Calculated properties

compound, symmetry, case, theory, remark, result
junction between Al₀.₈₇₅Ga₀.₁₂₅P₀.₈₁₂₅Sb₀.₁₈₇₅ and AlₓGa₁₋ₓP (x = 0.5) (substrate: GaP(001)), -, -, HSE06 with spin–orbit coupling, -, electron barrier from the first layer into the second 0.320 eV; hole barrier from the first layer into the second 0.518 eV; calculated first layer's gap 1.375 eV; calculated second layer's gap 2.213 eV
Sc₆NiP₂, "P-62m, hexagonal", -, r2SCAN, -, colour CIELAB (L*) 69; colour CIELAB (a*) 3; colour CIELAB (b*) -1; colour CIELAB (C*) 3
cubic RuTe₂, -, negative charge carriers (e⁻), HSE06 with spin–orbit coupling, -, Seebeck coefficient at 600 K (doping 1e+18 per cm³) -422 μV/K; Seebeck coefficient at 600 K (doping 1e+19 per cm³) -235 μV/K; Seebeck coefficient at 600 K (doping 1e+20 per cm³) -85 μV/K
Rb₃Tl₂US₆, "C2/m, monoclinic", -, HSE06, -, sizes of the largest moments within atomic spheres (U) 0.49 μB
Ca₃C₃Se, "P-6m2, hexagonal", negative charge carriers (e⁻), r2SCAN with spin–orbit coupling, -, Seebeck coefficient at 600 K (doping 1e+18 per cm³) -747 μV/K; Seebeck coefficient at 600 K (doping 1e+19 per cm³) -549 μV/K; Seebeck coefficient at 600 K (doping 1e+20 per cm³) -351 μV/K; Seebeck coefficient at 600 K (doping 1e+21 per cm³) -156 μV/K
Na₃In₃SeS₅, "P31m, trigonal", -, HSE06, -, lattice constant a 6.626 Å; lattice constant c 6.841 Å; density 4.167 g/cm³; mean distance to the nearest neighbour 2.698 Å; shortest distance from Na to its first shell of neighbours 2.880 Å; longest distance from Na to its first shell of neighbours 2.966 Å
Mg₅Pd₁₀Si₁₆, "F-43m, cubic", "(100)-oriented surface, outermost layer 2 Si, subsurface 2 Si and MgPd₄", r2SCAN, -, work function 4.8 eV
Rb₂USe₂S₂, "Immm, orthorhombic", -, r2SCAN+rVV10, -, field gradient Vzz (Rb) 2.19 ×10²¹ V/m²; field gradient's asymmetry (Rb) 0.49; quadrupole coupling size (Rb) 7.08 MHz; highest NQR line (Rb) 3.68 MHz; field gradient Vzz (Se) -9.08 ×10²¹ V/m²; field gradient's asymmetry (Se) 0.38
YScPdCu, "Amm2, orthorhombic", -, r2SCAN, -, states at the Fermi level per eV per atom of its element (Y 4d) 0.84; states at the Fermi level per eV per atom of its element (Sc 3d) 0.79; states at the Fermi level per eV per atom of its element (Pd 4d) 0.085; states at the Fermi level per eV per atom of its element (Cu 3d) 0.065
La₂RhAuCd₄, "Amm2, orthorhombic", -, r2SCAN, -, colour CIELAB (L*) 79; colour CIELAB (a*) -2; colour CIELAB (b*) -1; colour CIELAB (C*) 2
AgCuZnGeTe₄, "I-4, tetragonal", at 300 K, r2SCAN+rVV10, -, median free path (heat carriers) 81 nm; median speed (heat carriers) 1.8 km/s; median lifetime (heat carriers) 44 ps
Mn₂Pt₅Ge, "Pbam, orthorhombic", -, r2SCAN, -, volume 15 Å³ per atom
Ca₃Zn₄In₂, "C2/m, monoclinic", -, r2SCAN, -, states at the Fermi level 0.39 per eV per atom
Cs3NaCr2Cl9, P-3m1, -, r2SCAN+U+rVV10, -, electron density of states mass 0.60 m_e; effective density of conduction states at 300 K 1.2e+19 per cm³; distance to the next conduction band of its spin 0.18 eV; distance to the conduction bottom of the other spin 2.25 eV; hole mass 2.3 m_e; hole density of states mass 2.0 m_e
Mg₄S₂I₃Br, "Cm, monoclinic", -, r2SCAN+D3(BJ), doubtful, mean electron effective mass 0.43 electron masses
Ba₂Rh₂SnSi, "P4mm, tetragonal", -, r2SCAN+rVV10, -, reflectance (450 nm) 38 %; reflectance (550 nm) 36 %; reflectance (633 nm) 45 %; reflectance (650 nm) 45 %